With r2SCAN, we obtain for 3C-SiC a cell volume V of 82.67 Å³ and a number of formula units Z of 4.
Calculations on Hf1 S3 Te3 Zr2 (space group Cm, no. 8) with rVV10 yield a cell volume V of 493.4 Å³ and a number of formula units Z of 2.
Calculations on Mo3 O14 V2 (space group Pc, no. 7) with r²SCAN+U yield a cell volume V of 1005 Å³ and a number of atoms in the cell of 76.
Calculations on SrCaAg2Zn2Si4 (space group C222) with r2SCAN yield a cell volume V of 380.1 Å³, a number of formula units Z of 2 and a volume per atom of 19.00 Å³.